Computed values

## α-BaHfP2O8
r2SCAN results
minimum P–O interatomic distance: 1.51 Å
minimum Hf–O interatomic distance: 2.02 Å
minimum Ba–O interatomic distance: 2.83 Å

## Ga2Ge2O7 (space group No. 14)
r2SCAN results
minimum Ge–O interatomic distance: 1.72 Å
minimum Ga–O interatomic distance: 1.82 Å

## Nb3SeBr4Cl3 (space group No. 156)
r²SCAN+rVV10 results
minimum Nb–Cl interatomic distance: 2.42 Å
minimum Nb–Se interatomic distance: 2.51 Å
minimum Nb–Br interatomic distance: 2.68 Å

## ZnNiMg14 (space group No. 187)
r2SCAN results
minimum Mg–Ni interatomic distance: 2.94 Å
first-neighbor distance r(Mg–Mg): 2.98 Å
minimum Mg–Zn interatomic distance: 3.05 Å

## ThAlRbS4 (space group No. 11)
r²SCAN+rVV10 results
minimum Al–S interatomic distance: 2.20 Å
minimum Th–S interatomic distance: 2.79 Å
minimum Rb–S interatomic distance: 3.25 Å

## TeSeO (space group No. 11)
r²SCAN+rVV10 results
minimum Te–O interatomic distance: 1.93 Å
minimum Te–Se interatomic distance: 2.64 Å

## Zr2Ge (space group No. 189)
r2SCAN results
minimum Zr–Ge interatomic distance: 2.70 Å

## PuFeCsCl6 (space group No. 5)
r²SCAN+U results
minimum Fe–Cl interatomic distance: 2.46 Å
minimum Pu–Cl interatomic distance: 2.72 Å
minimum Cs–Cl interatomic distance: 3.48 Å